Formula	Space group	Case	Functional	Remark	Magnetic moment [μB per atom]
ZnCoPF	#62	-	r2SCAN+rVV10	the magnetic order is undecided	0.00
FeNiRh4In2	P4/mmm	-	r2SCAN	-	0.79
Cu6Y4Rb3O4I13	#51	-	r2SCAN	-	0.00
Am2MnBaS5	#140	-	r2SCAN	-	1.89
C13H12ClCuN9S	#36	-	r2SCAN+rVV10	-	0.03
Al6Pt3Ni2Co	#6	at the lattice parameters of CoNi2Cu3Al6	r2SCAN	-	0.09
CoCuKBr5	#15	-	r2SCAN+U+rVV10	-	0.00
GaAl4N5	R3m	-	r2SCAN	-	0.00
FeRu2Nb	#123	-	PBEsol+SOC	-	1.02
Bi2O3	#114	-	r2SCAN+rVV10	-	0.00
Ni16O17H2	#164	-	r2SCAN+U+rVV10	-	0.00
Al5Ca	#63	-	r2SCAN	-	0.00